Formula, Symmetry, Case, Theory, Remark, Result, experiment
Ga3AlP2As2, "Pmm2, #25", at 1.5 gigapascals, PBEsol, -, lowest optical phonon at the zone centre (negative if imaginary) 67.25 cm⁻¹, -
Y8AuGe3Te4, "R-3m, #166", -, r2SCAN+rVV10, -, unscreened plasma energy of free electrons 2.01 eV; least unscreened plasma energy over polarisations 1.87 eV; lowest plasmon 14.91 eV; sunlight absorbed by an opaque piece 62 %; daylight through a 10 nm film 42 %; width of hyperbolic range 0.00 eV, -
stannite-type Cu2CdSnSe4, -, -, SCAN, -, lattice constant a 5.830 Å; lattice constant c 11.473 Å, "a = 5.814, c = 11.47 Å (stannite, 300 K)"
CuRuO4, Pnc2, -, r2SCAN+U, -, quadrupole coupling size (Ru) 148 MHz; highest NQR line (Ru) 44.2 MHz, -
Ca3Au4In4, "Immm, #71", -, r2SCAN, -, unscreened plasma energy of free electrons 4.36 eV; least unscreened plasma energy over polarisations 3.79 eV; lowest plasmon 11.09 eV; plasmonic quality −ε1/ε2 at 633 nm 0.41; sunlight absorbed by an opaque piece 35 %; daylight through a 10 nm film 32 %, -
MoO3, "Pna21, #33", "point defect S_O, 4a site at (0.2, 0.29, 0.46)", HSE06, -, transition level above valence band (+4/+3) 2.50 eV; transition level below conduction band (+4/+3) 0.58 eV; transition level above valence band (+1/0) 2.51 eV; transition level below conduction band (+1/0) 0.56 eV, -
HfSiGe2O8, "Cmm2, #35", -, PBEsol, -, transverse speed of sound in a polycrystal 4.387 km/s; elastic Debye temperature 679.1 K, -
La4In3, "R-3, #148", -, LDA, doubtful: it includes the strain energy of another functional's geometry, formation energy -0.47 eV per atom, -